Compound	Space group	Theory	Remark	Result
NiPdPtCo	Pmmm	r2SCAN+rVV10	another spin order may be lower	total spin moment 3.90 μB per formula unit
KMg2ScS4	P-3m1	r2SCAN	-	total spin moment 0.00 μB/formula unit
half-Heusler MnIrSb	-	PBEsol+SOC	-	net magnetic moment 3.06 μB/formula unit
MnFe	Pm-3m	PBEsol+SOC	other calculations of this phase find no net moment	total magnetic moment per formula unit 3.03 μB
ZnNi4O5	C2/m	HSE06	not the ground state	total spin moment 8.0 μB per formula unit
CaCo3Si2	Imma	r2SCAN	-	total magnetic moment 0.00 μB per formula unit
NaMn(CO3)2	P-1	r2SCAN+U	-	magnetic moment 0.00 μB per formula unit
GaY2I2	P-3m1	optB86b-vdW	-	total magnetic moment 0.00 μB per formula unit
rutile iron(II) fluoride	-	LDA+U	-	magnetic moment 0.00 μB/formula unit
AlCs2H3	P6_3mc	HSEsol	-	total spin moment 0.00 μB per formula unit
ZnPd2Mn	Fm-3m	r2SCAN	another spin order may be lower	net magnetic moment 4.56 μB/formula unit
ZnRhLi2	F-43m	r2SCAN	-	net moment 0.00 μB/formula unit
molybdenum trioxide	P6_3/m	r2SCAN+U+rVV10	-	total spin moment 0.00 μB/formula unit
Hf7PdO16	Cc	r2SCAN	-	net moment per formula unit 0.00 μB
SrK2P4O12	I-4	PBE	-	magnetic moment 0.00 μB/formula unit
MnCoFe2	P4/mmm	PBE	-	total spin moment per formula unit 0.00 μB
cementite-type tricobalt carbide	-	r2SCAN	-	total spin moment 3.93 μB per formula unit
V2IrO5	Pmn2_1	r2SCAN+U	the magnetic order is undecided	magnetic moment 2.07 μB per formula unit
NiLu2O5	Pbam	r2SCAN+U	-	net moment per formula unit 0.00 μB
Be3ScP3	P6_3/mmc	r2SCAN	-	net moment 0.00 μB/formula unit
Ag2AlO(BO3)	P21/c	r2SCAN	-	net moment 0.00 μB/formula unit
Sn2Fe3Mn3	P-6m2	r2SCAN	another spin order may be lower	magnetic moment per formula unit 15.33 μB
CoMn3Ti2	P6_3/mmc	r2SCAN	-	net moment 7.59 μB/formula unit
MnFeCl4	P21212	r2SCAN	-	total magnetic moment 0.00 μB per formula unit
elpasolite CuKCs2F6	-	HSEsol	other calculations of this phase find no net moment	total spin moment 2.0 μB/formula unit
Na2MnF6	Fm-3m	LDA+U	another spin order may be lower	magnetic moment per formula unit 3.00 μB
Mn2CoAu	P4/mmm	PBEsol	not the ground state	magnetic moment 8.81 μB per formula unit
ZnCuI3	C222_1	r2SCAN+rVV10	-	magnetic moment per formula unit 0.00 μB
CoAsO4	Pmn2_1	r2SCAN+U	-	total magnetic moment 0.00 μB/formula unit
Co3Ru2Mn	C2/m	HSE06	another spin order may be lower	net moment 11.34 μB per formula unit
FeCuSe3	R-3	rev-vdW-DF2	-	magnetic moment 0.00 μB per formula unit
ZnCo4Hf5	P4/mmm	r2SCAN	-	magnetic moment per formula unit 0.00 μB